First-principles data

formula & space group & case & theory & remark & result \\
\hline
ErNa2ScTe4 & P2/m & - & r²SCAN+rVV10 & 4f levels left out & energy above hull 5 meV/atom; density 5.41 g/cm³; formation energy with spin-orbit coupling -1.462 eV/atom \\
NaO5PtV & C2/c & - & DFT-r2SCAN & - & nearest neighbours (V–O) 1.72 Å; nearest neighbours (Pt–O) 1.97 Å; nearest neighbours (Na–O) 2.22 Å \\
HfMg5Pd6 & Immm & - & DFT-r2SCAN & - & colour CIELAB (L*) 82; colour CIELAB (a*) -1; colour CIELAB (b*) 7; colour CIELAB (C*) 7 \\
In3PaPb2Te6 & C2/m & - & r²SCAN+rVV10 & - & field gradient Vzz (Pb) -4.22 ×10²¹ V/m²; field gradient's asymmetry (Pb) 0.56 \\
BaMg2Si2Sr & P4mm & phosphorus at the silicon position (site 2 of 2), 1 of 16 replaced & TM & doubtful & density of states within about 0.4 eV of the Fermi level 0.287 states/eV per atom \\
AsNiTa2 & P2_1/m & +1% equibiaxial strain in (100) & DFT-r2SCAN & - & lattice constant a 5.081 Å; lattice constant b 3.616 Å; lattice constant c 7.123 Å; density 13.41 g/cm³; mean distance to the nearest neighbour 2.441 Å; shortest distance from Ta to its first shell of neighbours 2.562 Å \\
Pd2PtAg & P4/mmm & - & DFT (LDA) & - & lowest optical phonon at the zone centre (negative if imaginary) 90.31 cm⁻¹ \\
HfO6Sr2Ta & Fm-3m & - & DFT-r2SCAN & - & field gradient Vzz (Sr) 0.00 ×10²¹ V/m²; field gradient Vzz (Hf) 0.00 ×10²¹ V/m²; field gradient Vzz (Ta) 0.00 ×10²¹ V/m²; field gradient Vzz (O) -0.70 ×10²¹ V/m²; field gradient's asymmetry (O) 0.00; quadrupole coupling size (O) 0.433 MHz \\
MgSn4 & I4/mmm & - & DFT-r2SCAN & metallic, and in good metals electrons carry most of the heat & bulk over shear modulus 2.23; longitudinal sound speed 3.55 km/s; transverse sound speed 1.88 km/s; mean sound speed 2.10 km/s; Debye temperature 203 K; minimum lattice thermal conductivity 0.43 W/(m K) \\
Co2LaZn5 & Immm & - & DFT-PBEsol & - & density of states within about 0.2 eV of the Fermi level 0.567 states/eV per atom; shear modulus (Hill average) 33.31 GPa; Young's modulus (Hill average) 88.78 GPa; Poisson's ratio (Hill average) 0.333; longitudinal speed of sound in a polycrystal 4.131 km/s; transverse speed of sound in a polycrystal 2.068 km/s \\
Li2W2O7 & P-1 & - & DFT-r2SCAN & - & magnetic moment 0.0 μB/atom \\
BInNb2 & R-3m & - & DFT-r2SCAN & - & mean Bader charge (Nb) 1.10 e; mean Bader charge (In) -0.57 e; mean Bader charge (B) -1.64 e \\
Al2Ga2S7Sr2Te & Cm & under uniaxial strain of +1.2% in the [100] direction & DFT-PBEsol & - & static dielectric constant 10 \\
NiPdGe & P-62m & - & DFT-r2SCAN & - & resistivity times mean free path along worst axis 19.4 ×10⁻¹⁶ Ω m² \\
NiO12Ru2Sr6 & C2/m & - & r²SCAN+U & - & distance to the next valence band of its spin 0.14 eV \\
B2NbTi & Pm & - & rev-vdW-DF2 & - & density of states within about 0.4 eV of the Fermi level 0.409 states/eV per atom \\
4H-SiC(000-1)–NiBi2 interface & - & - & r²SCAN with HSE06 band edges & this method failed its lab check & electron barrier 1.36 eV; hole barrier 1.77 eV \\
niobium oxydiiodide & C2 & absolute temperature 300 K & r²SCAN+rVV10 & - & median speed (heat carriers along the best direction) 3.6 km/s; median lifetime (heat carriers along the best direction) 10 ps \\
HfTiZnN & P63mc & (0001) surface & DFT-r2SCAN & - & surface energy 1.8 J/m2 \\
stannite Cu2CdSnSe4 & I-42m & Hf substituting for Sn, 1 in 4 & WC & doubtful: it includes the strain energy of another functional's geometry & substitution energy -1.9 eV \\
CoGeO6Tl2 & R3 & - & r²SCAN+U shifted to the HSE06 gap & - & refractive index at 589 nm (across c) 2.63; refractive index at 589 nm (along c) 2.45 \\
La2CuZn & P4/mmm & - & DFT-r2SCAN & - & quadrupole coupling size (Cu) 0.927 MHz; highest NQR line (Cu) 0.464 MHz \\
gurimite (barium orthovanadate) & - & - & DFT-r2SCAN & - & rms displacement at 298 K (Ba, c) 0.081 Å; rms displacement at 298 K (Ba, perpendicular to c) 0.115 Å; rms displacement at 298 K (V, c) 0.074 Å; rms displacement at 298 K (V, perpendicular to c) 0.081 Å; rms displacement at 298 K (O, c) 0.109 Å; rms displacement at 298 K (O, perpendicular to c) 0.134 Å \\
silver bismuthate & Cmmm & - & DFT-r2SCAN & - & mean Bader basin volume (Ag) 17.6 Å³; mean Bader basin volume (Bi) 15.9 Å³; mean Bader basin volume (O) 13.6 Å³ \\